Computed values

## AcSb (space group Fm-3m)
r2SCAN+rVV10 results
net moment: 0.00 μB/formula unit

## PbZr(BO3)2 (space group R-3, #148)
r2SCAN meta-GGA results
net moment: 0.00 μB/formula unit

## GdAlWO6 (space group P-31c, #163)
r2SCAN+U results
remark: the magnetic order is undecided
net moment: 7.00 μB/formula unit

## ThOS (space group P4/nmm, #129)
r2SCAN meta-GGA results
net moment: 0.00 μB/formula unit

## Na2SrPb2Te4 (space group R-3m)
r2SCAN meta-GGA results
net moment: 0.00 μB/formula unit

## CoNiCuIn (space group F-43m)
RPBE results
remark: another spin order may be lower
net moment: 1.63 μB/formula unit

## Mn4AlC2As (space group P-6m2, #187)
DFT-LDA results
remark: another spin order may be lower
net moment: 6.81 μB/formula unit

## LiPd6Pb (space group P63/mmc)
r2SCAN meta-GGA results
net moment: 0.00 μB/formula unit

## BaIn4I6 (space group C2/m, #12)
r2SCAN+rVV10 results
net moment: 0.00 μB/formula unit

## ZrCrSi4C6 (space group Pmm2, #25)
DFT (PBEsol) results
remark: another spin order may be lower
net moment: 0.61 μB/formula unit

## Fe2Co2Pt (space group R3m, #160)
DFT (PBEsol) results
remark: another spin order may be lower
net moment: 8.99 μB/formula unit

## CuPtF6 (space group P-31c, #163)
r2SCAN meta-GGA results
remark: another spin order may be lower
net moment: 1.00 μB/formula unit